Computed values

| crystal | symmetry | system | lab value | method | remark | result |
|---|---|---|---|---|---|---|
| ordered Mg$_{0.25}$Zn$_{0.75}$S$_{0.25}$Se$_{0.75}$ | Pmm2 | - | - | DFT (r2SCAN) | - | V/N 22.7 Å^3/atom |
| cubic RhLiO$_{2}$ | - | - | - | DFT (r2SCAN) | - | static relative permittivity 23.7 |
| CrAg$_{2}$Br$_{6}$ | P$\bar{1}$ | - | - | hybrid DFT (HSE06) | - | calculated bandgap E$_{g}$ for a single spin orientation 3.82 eV |
| SmCsP$_{4}$O$_{12}$ | P2$_{1}$/c | - | - | DFT (r2SCAN) | - | splitting of the top two valence bands 0.00 eV |
| ordered CdSnAs$_{0.5}$P$_{1.5}$ | C2 | - | - | r2SCAN+rVV10 and r2SCAN | - | elastic stiffness C46 0.1 GPa |
| Hf$_{2}$N$_{2}$S | P$\bar{3}$m1 | iron-for-hafnium substitution, in the growth that favours it most | - | r2SCAN with HSE06 band edges | further charges may be stable | formation energy ΔE$_{f}$ with the Fermi level at the center of the bandgap 2.36 eV |
| ordered Mg$_{0.25}$Zn$_{0.75}$Te | I$\bar{4}$2m | - | - | r2SCAN+rVV10 | - | largest principal value of the r2SCAN BTE lattice thermal conductivity tensor at room temperature 13.15 W/(m·K); κ$_{L}$ enhancement of the isotopically pure crystal over natural abundance at room temperature in r2SCAN with van der Waals interactions 3.1 % |
| LaCrO3 | Imma | - | LaCrO3 (Pnma): band gap 3.21 eV (powder) | hybrid DFT (HSE06) | - | calculated smallest direct gap 4.49 eV |
| ordered Mg$_{0.5}$Cd$_{0.5}$GeP$_{2}$ | I$\bar{4}$ | conduction-band electrons | - | HSE06 + SOC | - | maximum power factor per unit relaxation time (PF/τ) for Seebeck magnitudes ≥ 100 μV/K at room temperature 18 ×10¹⁰ W/(m K² s) |
| GeAs$_{2}$Te$_{4}$ | R$\bar{3}$m | XPS Ge 3d5/2 signal | - | hybrid DFT (HSE06) | - | BE relative to the VBM 29.21 eV |
| ML arsenene in contact with NbSe$_{2}$ | - | - | - | r2SCAN+rVV10 | - | work of separation without relaxation 0.306 J m-2; equilibrium interlayer distance d$_{eq}$ 3.224 Å; work function Φ of the contact 5.802 eV; VL shift on addition of the two-dimensional layer -0.582 eV |
| Lu2CoGa8 | P4/mmm | - | - | DFT (r2SCAN) | - | unscreened Drude plasma energy 5.24 eV; minimum unscreened plasma energy over polarizations 3.49 eV; lowest plasmon excitation energy 14.99 eV; negative of the ratio of the real to the imaginary part of the permittivity at 633 nm 0.06; solar energy absorption of an opaque layer 35 %; fraction of daylight transmitted by a 10-nm-thick film 14 % |
| SnGa$_{2}$O$_{4}$ | Ama2 | - | - | hybrid DFT (HSE06) | - | calculated smallest direct gap 4.22 eV; calculated electronic band gap E$_{g}$ with SOC included 4.15 eV; calculated direct band gap with SOC 4.21 eV |
| Hf$_{0.95}$Ti$_{0.05}$O$_{2}$ | P2$_{1}$/c | chemically disordered alloy | - | hybrid DFT (HSE06) | - | calculated electronic band gap E$_{g}$ with SOC included 4.59 eV |
| TiCaRbBr$_{6}$ | C2/c | - | - | hybrid DFT (HSE06) | - | calculated smallest direct gap 2.68 eV |
| ZnBa$_{2}$SbS$_{5}$ | Cmc2$_{1}$ | - | - | r2SCAN+rVV10 | - | partial DOS of Ba 5d states at E$_{F}$ per eV and Ba atom 0.098; partial DOS of Zn 3d states at E$_{F}$ per eV and Zn atom 0.010; partial DOS of Sb 5s states at E$_{F}$ per eV and Sb atom 0.62; partial DOS of Sb 5p states at E$_{F}$ per eV and Sb atom 0.030; partial DOS of S 3p states at E$_{F}$ per eV and S atom 0.36 |
| GaNiTi | P$\bar{6}$2m | +0.5% biaxial strain in the (10-10) plane | - | DFT (r2SCAN) | - | calculated energy gap 0.00 eV |
| MgPd3 | Fm-3m | - | - | DFT (r2SCAN) | - | formation energy per atom -0.43 eV per atom |
| melt-quenched amorphous As$_{42}$S$_{58}$ | - | - | - | r2SCAN+rVV10 | a learned potential made the glass | optical dielectric constant 6.35; static dielectric constant κ 9.20 |
| Na2Ca2WO6 | C2/m | - | - | r2SCAN + SOC | - | SOC-induced valence-band spin splitting 0.00 meV; valence-band linear Rashba/Dresselhaus spin-splitting coefficient 0.00 eV Å; CB spin splitting 0.00 meV; CB spin-splitting coefficient α 0.00 eV Å |
| NbCrCN | P4/mmm | neutral oxygen at an interstitial site, 32-atom cell | - | PBEsol+DMFT | - | largest long-lived d-shell local moment in the paramagnetic state 2.438 μ_B; largest instantaneous d-electron local moment 2.853 μ_B |
| PrNiC2 | Amm2 | - | - | DFT (r2SCAN) | - | L* 67; color coordinate a* 2; CIE 1976 b* coordinate 0.00; CIELAB chroma 2 |
| NbSnO$_{4}$ | Cm | - | - | DFT (r2SCAN) | - | bandgap (r2SCAN, SOC not included) 1.27 eV |
| AlIn$_{2}$Y$_{2}$ | C2/m | - | - | DFT (r2SCAN) | - | V/N 25.2 Å^3/atom |